DFT results

Within r2SCAN+rVV10, Au(001)/MgSiN$_{2}$(010) (β-NaFeO2 structure) is found to have an interface distance d$_{int}$ of 2.08 Å.
Ru(0001)/PtSi(210) (MnP structure) was studied in r2SCAN+rVV10, where its interface distance d$_{int}$ equals 1.62 Å.
K(110)/HfO$_{2}$(101) (tetragonal zirconia structure) was studied in r2SCAN+rVV10, where its interface distance d$_{int}$ equals 2.38 Å.
CuPd(110) on Si-ended CoSi(111) (FeSi structure) was studied in r2SCAN+rVV10, where its interface distance d$_{int}$ equals 1.28 Å.
Within r2SCAN+rVV10, Re(0001) on MgF2(110) (rutile structure) is found to have an interface distance d$_{int}$ of 2.26 Å.
Bi(0001)/WO$_{3}$(001) (monoclinic tungsten trioxide structure) was studied in r2SCAN+rVV10, where its interface distance d$_{int}$ equals 1.78 Å.
Within r2SCAN+rVV10, CoAl(110) on Mo2C(101) (ζ-Fe2N structure) is found to have an interface distance d$_{int}$ of 1.81 Å.
Ni(001)/HfO$_{2}$(001) (baddeleyite structure) was studied in r2SCAN+rVV10, where its interface distance d$_{int}$ equals 1.50 Å.